CaRhAl4Si2 (P4/mmm, tetragonal), keeping the SrRhAl4Si2 lattice / PBEsol+DMFT / electronic heat capacity coefficient γ 4.080 mJ/(mol K²)
Ru2O5 (C2/c) / r²SCAN, harmonic / ratio of the lowest phonon gap's upper edge to its lower (1 if there is no gap) by r2SCAN 1.03 / zero-point energy by r2SCAN 74.6 meV per atom / vibrational entropy at 298 K by r2SCAN 108.5 J/(mol K)
MgCoSn3 (C2/m, monoclinic) / r²SCAN / energy above hull 162 meV/atom / cohesive energy 3.16 eV/atom / states at Fermi level 0.36 per eV per atom / unenhanced Sommerfeld coefficient 4.25 mJ/(mol K²) / density 6.72 g/cm³ / formation energy with spin-orbit coupling 0.085 eV/atom
KIrSe2 (R-3m, rhombohedral), temperature: 300 / PET-OMAD, anharmonic (SCPH), at 300 K, on a structure that the potential relaxed and DFT didn't / volume at 300 K by SCPH in a learned potential 22.57 Å³ per atom / vibrational entropy at 300 K by SCPH in a learned potential 140.0 J/(mol K)
Tl2Cu3Br8 (C2/m, monoclinic) / r²SCAN+U+rVV10 / energy above hull 92 meV/atom / states at Fermi level 0.34 per eV per atom / unenhanced Sommerfeld coefficient 10.3 mJ/(mol K²) / density 5.89 g/cm³ / formation energy with spin-orbit coupling -0.498 eV/atom
LaYCo2Si4 (Pm, monoclinic) / r²SCAN / energy above hull 30 meV/atom / cohesive energy 5.23 eV/atom / states at Fermi level 0.40 per eV per atom / unenhanced Sommerfeld coefficient 7.44 mJ/(mol K²) / density 5.59 g/cm³
CuSn with bismuth occupying 2 out of 10 tin sites / r²SCAN / volume change on forming from the elements -6.04 % / heat of formation -0.00375 eV/atom / energy above competing phases 0.037 eV/atom
Bi3SnSe6 (P2_1/m, monoclinic) / r²SCAN+rVV10 / energy above hull 79 meV/atom / cohesive energy 3.10 eV/atom / states at Fermi level 0.30 per eV per atom / unenhanced Sommerfeld coefficient 7.1 mJ/(mol K²) / density 6.95 g/cm³ / formation energy with spin-orbit coupling -0.286 eV/atom
MgRuPt6 (C2/m, monoclinic) / r²SCAN / energy above hull 84 meV/atom / cohesive energy 5.52 eV/atom / states at Fermi level 1.08 per eV per atom / unenhanced Sommerfeld coefficient 20.40 mJ/(mol K²) / density 17.74 g/cm³ / formation energy with spin-orbit coupling -0.244 eV/atom
FeIrSi2 (P4/mmm, tetragonal) / PBEsol+DMFT / electronic heat capacity coefficient γ 5.576 mJ/(mol K²)
Y6Rh5Pd (Cmmm, orthorhombic) / r²SCAN / energy above hull 7 meV/atom / cohesive energy 5.54 eV/atom / states at Fermi level 0.49 per eV per atom / unenhanced Sommerfeld coefficient 13.9 mJ/(mol K²) / density 7.92 g/cm³
YInSe3 (R3m, rhombohedral) / r²SCAN+rVV10 / isochoric heat capacity (50 K) 48.0 J/(mol K) / isochoric heat capacity (100 K) 89.0 J/(mol K) / isochoric heat capacity (200 K) 113.5 J/(mol K) / isochoric heat capacity (298 K) 119.5 J/(mol K) / isochoric heat capacity (600 K) 123.5 J/(mol K) / isochoric heat capacity (1000 K) 124.0 J/(mol K)
La3OS2 (P-3m1, trigonal) / r²SCAN / energy above hull 81 meV/atom / cohesive energy 6.00 eV/atom / states at Fermi level 0.48 per eV per atom / unenhanced Sommerfeld coefficient 6.84 mJ/(mol K²) / density 6.12 g/cm³
SrCuTeO6 (P312, trigonal) / r²SCAN / vibrational entropy (50 K) 13.5 J/(mol K) / vibrational entropy (100 K) 46.8 J/(mol K) / vibrational entropy (200 K) 116.1 J/(mol K) / vibrational entropy (298 K) 176.4 J/(mol K) / vibrational entropy (600 K) 310.5 J/(mol K) / vibrational entropy (1000 K) 419.4 J/(mol K)
IrBr3 (iridium tribromide) (C2/m, monoclinic) / r²SCAN+rVV10 / vibrational entropy (50 K) 21.6 J/(mol K) / vibrational entropy (100 K) 57.2 J/(mol K) / vibrational entropy (200 K) 112.8 J/(mol K) / vibrational entropy (298 K) 149.6 J/(mol K) / vibrational entropy (600 K) 217.6 J/(mol K) / vibrational entropy (1000 K) 268.0 J/(mol K); vs lab value: standard entropy = 127.6 J/(mol K) (298.15 K)
Hf2VZn (P4/mmm, tetragonal) / r²SCAN / energy above hull 0.0 meV/atom / cohesive energy 4.88 eV/atom / states at Fermi level 0.36 per eV per atom / unenhanced Sommerfeld coefficient 3.36 mJ/(mol K²) / density 10.74 g/cm³ / formation energy with spin-orbit coupling -0.167 eV/atom
Sr2Ni15Cu2 (R-3m, rhombohedral) / PBEsol+DMFT at 600 K with a fixed double counting / magnetic ions' share of the states at the poorer edge of the gap by DMFT, taken as 0 if there is no gap or a wide band sets it 0.00 % / electronic heat capacity coefficient by DMFT 167 mJ/(mol K²)
VWTaRu (F-43m, cubic) / r²SCAN / lowest optical phonon at the zone centre (negative if imaginary) 165.8 cm⁻¹ / mean linear thermal expansion coefficient at 300 K 6.212 10⁻⁶/K / mean Grüneisen parameter at 300 K 1.847 / heat capacity at constant pressure at 300 K 96.64 J/(mol K) / entropy at 298.15 K 126.80 J/(mol K)
glassy B0.53Si0.41P0.06O1.765 / r²SCAN+rVV10 (remark: a learned potential made the glass; the cells have voids) / vibrational entropy at 300 K 1.67 k_B per atom / zero-point energy 118 meV/atom
Fe7Co (Im-3m, cubic) / r²SCAN / isochoric heat capacity (50 K) 22.4 J/(mol K) / isochoric heat capacity (100 K) 92.0 J/(mol K) / isochoric heat capacity (200 K) 160.0 J/(mol K) / isochoric heat capacity (298 K) 180.0 J/(mol K) / isochoric heat capacity (600 K) 194.4 J/(mol K) / isochoric heat capacity (1000 K) 197.6 J/(mol K)
NbCoNiAl (F-43m, cubic) / PBEsol+DMFT / electronic heat capacity coefficient γ 17.684 mJ/(mol K²)
Sc3Rh2Pt (P4/mmm), -2% biaxial strain in the (001) plane / PBEsol+DMFT / electronic heat capacity coefficient γ 5.616 mJ/(mol K²)
RhSn2 (Cmce, orthorhombic) / PBEsol+DMFT / electronic heat capacity coefficient γ 2.283 mJ/(mol K²)
Zr5MoZn4 (P4/mmm) / r²SCAN / energy above hull 10 meV/atom / cohesive energy 4.27 eV/atom / states at Fermi level 0.54 per eV per atom / unenhanced Sommerfeld coefficient 12.8 mJ/(mol K²) / density 7.29 g/cm³